CsLaTe2 [R-3m]
functional: GGA-PBE
unit cell volume (hexagonal axes): 529.8 Å³
number of atoms in the cell: 12
volume per atom: 44.15 Å³

PtAu5 [C2/m]
functional: BEEF-vdW
unit cell volume (Z = 2): 217.4 Å³
volume per atom: 18.12 Å³

TiMoN2 [Pmm2]
functional: GGA-PBEsol
cell volume (Z = 1): 38.44 Å³

VSeF2 [I4/mmm]
functional: r²SCAN+U+rVV10
volume of the unit cell: 1162 Å³
number of atoms in the cell: 64
volume per atom: 18.15 Å³

Rb4Cl3F [Pm-3m]
functional: PBE+D3
unit-cell volume: 276.0 Å³
number of formula units Z: 1

Cs2CaH2Cl2 [P4/mmm]
functional: SevenNet-l3i5+D3(BJ) (machine-learned potential)
volume of the unit cell (Z = 1): 225.3 Å³

AlB2 [P6/mmm]
functional: revPBE
unit cell volume: 26.07 Å³
number of atoms in the cell: 3
volume per atom: 8.689 Å³

Al2AsBi [P-4m2]
functional: r²SCAN
volume of the unit cell: 108.8 Å³
number of formula units Z: 1
volume per atom: 27.20 Å³

Y2GaAg [Fm-3m]
functional: optPBE-vdW
unit cell volume: 380.5 Å³
number of formula units Z: 4

Li2TaNbO6 [R3]
functional: PET-MAD-S 1.6 (machine-learned potential)
conventional cell volume (hexagonal axes, 30 atoms): 314.9 Å³

CoNi3Ge2Si2 [Pm]
functional: GGA-PBEsol
volume of the unit cell (8 atoms): 98.67 Å³

Nb4CoPt3Ge4 [Pm]
functional: GGA-PBEsol
unit-cell volume: 182.7 Å³
number of atoms in the cell: 12

Rb2CsRhF6 [Fm-3m]
functional: PET-MAD-S 1.6+D3(BJ) (machine-learned potential)
conventional cell volume: 821.5 Å³
number of atoms in the cell: 40
volume per atom: 20.54 Å³

WAl [P4/mmm]
functional: r²SCAN
volume of the conventional unit cell: 30.59 Å³
number of formula units Z: 1

Sr2WO5 [C2]
functional: GGA-PBEsol
cell volume V: 273.3 Å³
number of formula units Z: 2

CsCl-type ScAu
functional: LDA
conventional cell volume: 36.60 Å³
number of formula units Z: 1
volume per atom: 18.30 Å³

zinc-blende AlAs [F-43m]
functional: revTPSS
unit cell volume: 183.8 Å³
number of formula units Z: 4
volume per atom: 22.98 Å³

SrAu2SiSe4 [I222]
functional: r²SCAN+D4
unit cell volume (16 atoms): 418.9 Å³
volume per atom: 26.18 Å³

Zr2TiSnS6Se2 [Cm]
functional: rVV10
unit cell volume: 563.8 Å³
number of formula units Z: 2

Li3AuO2 [R-3c]
functional: MACE-MPA-0+D3(BJ) (machine-learned potential)
unit cell volume (hexagonal axes): 402.1 Å³
number of formula units Z: 6

Ti2Ni4CdGa [P4/mmm]
functional: MS1
unit cell volume (Z = 1): 105.4 Å³

NbON [I41md]
functional: r²SCAN
unit-cell volume: 157.9 Å³
number of formula units Z: 4

CdI2-type TiCl2 [P-3m1]
functional: SCAN
conventional cell volume: 68.85 Å³
number of atoms in the cell: 3

HfTiNb14 [Cmmm]
functional: r²SCAN
cell volume: 582.1 Å³
number of formula units Z: 2
volume per atom: 18.19 Å³